Calculated properties

With PET-OMat-S (machine-learned potential), we obtain for LaLuS2 (R3m) a unit-cell volume (hexagonal axes) of 272.3 Å³ and a number of atoms in the cell of 12.

Calculations on KLi2As (Fm-3m) with PBE yield a unit-cell volume of 321.1 Å³, a number of atoms in the cell of 16 and a volume per atom of 20.07 Å³.

Calculations on hexagonal PdSn (P63/mmc, no. 194) with LAK yield a unit-cell volume of 86.37 Å³ and a number of formula units Z of 2.

Calculations on hexagonal IrRh2Co9 (P-62m, no. 189) with MACE-MPA-0 (machine-learned potential) yield a unit-cell volume (Z = 1) of 144.5 Å³.

Calculations on orthorhombic ScZr2As (Cmcm, no. 63) with r²SCAN yield a unit-cell volume of 338.2 Å³ and a number of formula units Z of 4.

Calculations on triclinic C4H24Cl2N8NiO8Se4 (P-1, no. 2) with rVV10 yield a unit-cell volume (Z = 1) of 530.7 Å³ and a volume per atom of 10.41 Å³.

Calculations on cubic rubidium hexaiodostannate(IV) with PBE yield a unit-cell volume of 1676 Å³ and a number of formula units Z of 4.

With r²SCAN, we obtain for orthorhombic Cu4S3Cl (Pmn21, no. 31) a unit-cell volume of 287.8 Å³ and a number of formula units Z of 2.

With rigid-ion Morse (force field), we obtain for anatase-type zirconium(IV) oxide (I41/amd, no. 141) a unit-cell volume (12 atoms) of 171.0 Å³.

Calculations on rock-salt titanium(IV) carbide with PBEsol yield a unit-cell volume (Z = 4) of 79.21 Å³.

With PBEsol, we obtain for ZB indium monophosphide a unit-cell volume (Z = 4) of 203.2 Å³.

Calculations on trigonal LaGaTe3 (P3m1, no. 156) with MACE-MPA-0+D3(BJ) (machine-learned potential) (remark: doubtful: it relaxed to a cell whose proportions differ from the given one's by over 8%) yield a unit-cell volume (Z = 1) of 170.6 Å³.

Calculations on orthorhombic Cs2ZnSi (Cmcm, no. 63) with r²SCAN yield a unit-cell volume (Z = 4) of 609.6 Å³.

Calculations on monoclinic C9H12INO3 (P21, no. 4) with r2SCAN+rVV10 yield a unit-cell volume of 522.6 Å³ and a number of formula units Z of 2.

Calculations on cubic Ba3InO (Pm-3m, no. 221) with SevenNet-l3i5 (machine-learned potential) yield a unit-cell volume (Z = 1) of 171.5 Å³ and a volume per atom of 34.30 Å³.

With r2SCAN+rVV10, we obtain for anti-Ruddlesden-Popper Sr4P2O a unit-cell volume of 364.8 Å³ and a number of atoms in the cell of 14.

With HSE06, we obtain for cubic Ba2TiReO6 (Fm-3m, no. 225) a unit-cell volume (40 atoms) of 514.0 Å³.

Calculations on monoclinic IrSnSe (P21/c, no. 14) with r²SCAN yield a unit-cell volume of 244.5 Å³, a number of formula units Z of 4 and a volume per atom of 20.37 Å³.

Calculations on monoclinic BeIn4Se7 (C2, no. 5) with r²SCAN yield a unit-cell volume of 661.7 Å³, a number of formula units Z of 2 and a volume per atom of 27.57 Å³.

With MACE-MPA-0 (machine-learned potential), we obtain for hexagonal BaZrIr6Si4 (P6/mmm, no. 191) a unit-cell volume of 201.0 Å³, a number of atoms in the cell of 12 and a volume per atom of 16.75 Å³.

Calculations on trigonal SrBeSbH (P3m1, no. 156) with HSE06 yield a unit-cell volume (4 atoms) of 76.13 Å³.

With PBEsol, we obtain for monoclinic Ti2RuSi2 (C2/m, no. 12) a unit-cell volume (10 atoms) of 144.6 Å³.

With PET-MAD-S 1.6 (machine-learned potential), we obtain for La2GaAl2Sn (P-6m2) a unit-cell volume of 153.8 Å³ and a number of atoms in the cell of 6.

With r2SCANh, we obtain for monoclinic W24N47H (C2, no. 5) a unit-cell volume (Z = 2) of 2886 Å³ and a volume per atom of 20.04 Å³.

Calculations on ZrV2N (P4/nmm) with HSE06 yield a unit-cell volume of 102.6 Å³, a number of atoms in the cell of 8 and a volume per atom of 12.83 Å³.

Calculations on tetragonal InSnF3 (P4mm, no. 99) with r2SCANh yield a unit-cell volume of 106.4 Å³, a number of atoms in the cell of 5 and a volume per atom of 21.29 Å³.

With PBEsol, we obtain for cubic Nb6RuAu (Pm-3, no. 200) a unit-cell volume of 135.7 Å³, a number of formula units Z of 1 and a volume per atom of 16.96 Å³.

Calculations on monoclinic SrLaZn2Si2 (C2/m, no. 12) with SOGGA yield a unit-cell volume (Z = 2) of 266.6 Å³ and a volume per atom of 22.22 Å³.

With r2SCAN+rVV10, we obtain for tetragonal K4CdZnS4 (I-4, no. 82) a unit-cell volume (20 atoms) of 516.0 Å³ and a volume per atom of 25.80 Å³.

With HSE06, we obtain for trigonal Eu3Bi2 (P-3m1, no. 164) a unit-cell volume of 197.1 Å³, a number of formula units Z of 1 and a volume per atom of 39.42 Å³.

With r2SCAN+rVV10, we obtain for trigonal Pt2SnSe6 (P-31m, no. 162) a unit-cell volume (9 atoms) of 217.0 Å³.

Calculations on trigonal SrZnS2O8 (P-3, no. 147) with MACE-MPA-0 (machine-learned potential) yield a unit-cell volume (Z = 1) of 158.8 Å³.